Calculated properties

Calculations on RhAuCu4 (F-43m) with r2SCAN yield a volume of 12.8 Å³/atom.